## tetragonal Ag4CuAu3Sb4 in No. 121
PBEsol results
volume of the unit cell (24 atoms): 481.5 Å³

## Sc4Se2S3 in C2/m
r²SCAN results
volume of the unit cell (Z = 2): 367.4 Å³

## cubic Mg4Co7As6 in No. 229
r²SCAN results
volume of the unit cell (34 atoms): 461.4 Å³
volume per atom: 13.57 Å³

## tetragonal BaCaRuO4 in No. 107
MACE-MPA-0 (machine-learned potential) results
volume of the unit cell: 201.0 Å³
number of atoms in the cell: 14

## orthorhombic FeCoIr4 in No. 36
r²SCAN results
volume of the unit cell (24 atoms): 321.8 Å³

## monoclinic Cs4As3Cl3 in No. 8
LDA results
volume of the unit cell (20 atoms): 715.1 Å³

## hexagonal-diamond germanium in No. 194
Tersoff (force field) results
volume of the unit cell (4 atoms): 90.50 Å³

## Ni2AgAl4 in R3m
BEEF-vdW results
volume of the unit cell (hexagonal axes): 308.2 Å³
number of formula units Z: 3

## monoclinic Sr3Au2Ge2 in No. 12
PET-OMAD-S (machine-learned potential) results
volume of the unit cell (Z = 2): 378.4 Å³

## tetragonal TaRu2In in No. 123
PBEsol results
volume of the unit cell: 63.37 Å³
number of atoms in the cell: 4

## cubic Mg2MnRh in No. 225
r²SCAN results
volume of the unit cell (16 atoms): 254.4 Å³

## BaMgVF6 in P312
r²SCAN+U results
volume of the unit cell: 140.6 Å³
number of atoms in the cell: 9

## rhombohedral CoLa2MnO6
PBEsol results
volume of the unit cell (hexagonal axes, Z = 3): 338.7 Å³

## trigonal GaGe2SbSe5 in No. 156
rVV10 results
volume of the unit cell: 227.6 Å³
number of atoms in the cell: 9

## tetragonal V4MnFe2 in No. 139
r²SCAN results
volume of the unit cell: 176.0 Å³
number of formula units Z: 2

## tetragonal AgLiZnS2 in No. 119
PBEsol results
volume of the unit cell (Z = 2): 168.3 Å³

## tetragonal Hf4CuAg3Ge8 in No. 121
PBEsol results
volume of the unit cell: 543.1 Å³
number of formula units Z: 2

## tetragonal BaAgZn6 in No. 123
HISS+SOC results
volume of the unit cell (8 atoms): 170.4 Å³

## monoclinic Mg2Sn2AsP3 in No. 5
r²SCAN+rVV10 results
volume of the unit cell: 406.4 Å³
number of formula units Z: 2

## Ca3Ru(CN)4 in P1
r²SCAN+rVV10 results
volume of the unit cell: 183.1 Å³
number of atoms in the cell: 12
volume per atom: 15.26 Å³

## tetragonal BaMg4Ga2Pb in No. 123
r²SCAN+rVV10 results
volume of the unit cell: 206.3 Å³
number of atoms in the cell: 8

## cubic BaF2 in Fm-3m
PBE results
volume of the unit cell (Z = 4): 246.4 Å³
volume per atom: 20.53 Å³

## monoclinic MgCdZnS3 in No. 8
r²SCAN+D3(BJ) results
volume of the unit cell: 264.9 Å³
number of atoms in the cell: 12

## trigonal GeSn3S7Se in No. 156
r²SCAN+rVV10 results
volume of the unit cell (12 atoms): 271.8 Å³